| crystal | space group | system | functional | result |
|---|---|---|---|---|
| CdBeTe2 | Pna21, orthorhombic | silver substituting for cadmium | the study of a defect (r²SCAN+rVV10, against HSE06's band edges) | E_f(defect) at EF = (EV + EC)/2 for the most favorable chemical potentials -0.38 eV |
| cubic In2O3 | - | germanium interstitial | the study of a defect (r²SCAN, against HSE06's band edges) | E_f(defect) at EF = (EV + EC)/2 for the most favorable chemical potentials 0.25 eV; ΔEf of the interstitial (EF at mid-gap, μ of the pure element) 0.25 eV |
| spinel Mg2GeO4 | - | aluminum substituting for germanium | the study of a defect (r²SCAN, against HSE06's band edges, with one trapped carrier's self-interaction removed) | E_f(defect) at EF = (EV + EC)/2 for the most favorable chemical potentials 0.73 eV |
| 2H-LiNbS2 | - | hydrogen interstitial | the study of a defect (r²SCAN+rVV10, against HSE06's band edges) | E_f(defect) at EF = (EV + EC)/2 for the most favorable chemical potentials 1.68 eV |